When monoclinic Na<sub>2</sub>CuMnO<sub>4</sub> (C2/m) is calculated with r2SCAN+U (remark: the magnetic order is undecided), the largest atomic magnetic moment is 2.69 μ_B, the magnetic polarization J is 0.29 T and the magnetic energy difference ΔE = E<sub>other</sub> − E<sub>FM</sub> (lowest-energy other order) is -46 meV per magnetic atom. We ran r²SCAN on orthorhombic MnIrSi (Pnma) and found that its largest atomic magnetic moment is 3.86 μ_B, its magnetic polarization J is 0.00 T, its magnitude of the spin polarisation of the Fermi-level density of states is 0.0 % and its magnetic energy difference ΔE = E<sub>other</sub> − E<sub>FM</sub> (lowest-energy other order) is -25 meV per magnetic atom. Measurements on it find an ordered moment of 3.8 μB (for Mn, non-collinear cycloidal magnetic structure, neutron scattering). When orthorhombic Li<sub>2</sub>CoCrO<sub>4</sub> (Imma) is calculated with r2SCANh, the largest atomic magnetic moment is 2.40 μ_B, the magnetic polarization J is 0.00 T and the magnetic energy difference ΔE = E<sub>other</sub> − E<sub>FM</sub> (lowest-energy other order) is -24 meV per magnetic atom. When rhombohedral NiHfS<sub>2</sub>Br<sub>2</sub> (R-3m) is calculated with HSE06+D3, the largest atomic magnetic moment is 1.62 μ_B, the magnetic polarization J is 0.17 T and the magnetic energy difference ΔE = E<sub>other</sub> − E<sub>FM</sub> (lowest-energy other order) is 0.0 meV per magnetic atom. When tetragonal Ba<sub>2</sub>YMoO<sub>6</sub> (I4/mmm) is calculated with r2SCAN+U, the largest atomic magnetic moment is 0.51 μ_B, the magnetic polarization J is 0.00 T and the magnetic energy difference ΔE = E<sub>other</sub> − E<sub>FM</sub> (lowest-energy other order) is -19.3 meV per magnetic atom. We ran r²SCAN on tetragonal cesium hexafluorocobaltate(IV) (I4/mmm) and found that its largest atomic magnetic moment is 0.81 μ_B and its magnetic polarization J is 0.07 T. We ran r2SCAN+U on Ca3MnAsF5 (P4/nmm) and found that its largest atomic magnetic moment is 4.09 μ_B, its magnetic polarization J is 0.00 T and its magnetic energy difference ΔE = E<sub>other</sub> − E<sub>FM</sub> (lowest-energy other order) is -415 meV per magnetic atom. When orthorhombic KNaFeO(PO<sub>4</sub>) (Pbcm) is calculated with r²SCAN, the largest atomic magnetic moment is 3.53 μ_B, the magnetic polarization J is 0.00 T and the magnetic energy difference ΔE = E<sub>other</sub> − E<sub>FM</sub> (lowest-energy other order) is -336 meV per magnetic atom. We ran r²SCAN on rhombohedral Lu<sub>2</sub>Mn<sub>3</sub>Al (R-3m) and found that its largest atomic magnetic moment is 3.73 μ_B, its magnetic polarization J is 0.00 T, its magnitude of the spin polarisation of the Fermi-level density of states is 0.0 % and its magnetic energy difference ΔE = E<sub>other</sub> − E<sub>FM</sub> (lowest-energy other order) is -144 meV per magnetic atom. We ran r²SCAN on tetragonal Ti<sub>5</sub>GeTe<sub>2</sub> (I4/mcm) and found that its largest atomic magnetic moment is 0.19 μ_B, its magnetic polarization J is 0.08 T, its magnitude of the spin polarisation of the Fermi-level density of states is 12 % and its magnetic energy difference ΔE = E<sub>other</sub> − E<sub>FM</sub> (lowest-energy other order) is 3 meV per magnetic atom. When Ni2Al2O5 (Pmma) is calculated with r2SCAN+U, the largest atomic magnetic moment is 1.68 μ_B, the magnetic polarization J is 0.00 T and the magnetic energy difference ΔE = E<sub>other</sub> − E<sub>FM</sub> (lowest-energy other order) is -69 meV per magnetic atom. We ran r²SCAN on orthorhombic ZnMn<sub>3</sub>Se<sub>4</sub> (Pmn2<sub>1</sub>) and found that its largest atomic magnetic moment is 4.30 μ_B, its magnetic polarization J is 0.00 T and its magnetic energy difference ΔE = E<sub>other</sub> − E<sub>FM</sub> (lowest-energy other order) is -92 meV per magnetic atom.